Task: estimate the r2SCAN+rVV10 result for ordered Cd0.5Zn0.5SnSb2 (No. 82).
Answer: κ-weighted median phonon MFP (r2SCAN, BTE, 300 K) 200.8 nm and τ_4ph⁻¹/τ_tot⁻¹ for heat-carrying modes (r2SCAN-BTE, T = 300 K) 18.7 %

Task: estimate the r2SCAN meta-GGA result for YNi5Ge2 (Immm).
Answer: spectral extent of optical hyperbolicity 0.00 eV and average interband ε₂ between 800 and 2500 nm 48

Q: What does HSE06 hybrid DFT give for the (0001) surface plane of Sr3Mg2Cu2As4 (No. 164) (outermost layer Mg, subsurface As, from the bulk band edges)?
A: The surface ionization potential (IP) is 3.03 eV.

Task: estimate the r2SCAN meta-GGA result for LaZn2Ga (P63/mmc).
Answer: reflectance (λ = 450 nm) 57 %, reflectance (λ = 550 nm) 57 %, reflectance (λ = 633 nm) 63 % and reflectance (λ = 650 nm) 65 %

Task: estimate the HISS result for TaMn4Ru (No. 216) (biaxial ε∥ = -1%, (111) plane).
Answer: average volume per atom 11.9 Å^3/atom

Q: What does r2SCAN meta-GGA give for the (011) surface plane of Ho2Al3 (No. 43)?
A: The E_surf is 1.36 J m-2.

Q: What does optB88-vdW give for RbAuI3 (C2/m)?
A: The E_form is -0.70 eV/atom.

Task: estimate the HSE06 hybrid DFT result for ordered Zn0.5Cd0.5S0.25Se0.25Te0.5 (No. 5) (1:1 superlattice).
Answer: ρ 5.376 g/cm³, mean NN distance 2.517 Å, unit-cell parameter a 8.532 Å, unit-cell parameter b 12.20 Å, c 6.033 Å and conventional unit cell angle β 134.8 degrees